With revPBE, we obtain for cubic NiCu (Pm3̄m) a total spin moment of 0.22 μB/formula unit. Calculations on orthorhombic Gd₂Cu₂AlGa₅ (Amm2) with DFT (r2SCAN) (remark: another spin order may be lower) yield a total magnetic moment of 14.25 μB/formula unit.